DFT (r2SCAN) run on Ta63Zr37 glass (remark: a learned potential made the glass; some cells are partly ordered; this method failed its lab check) finished: thermal conductivity at 300 K = 5.77 W m-1 K-1, κ_e at 300 K = 5.28 W m-1 K-1, κ_ph at 300 K = 0.49 W m-1 K-1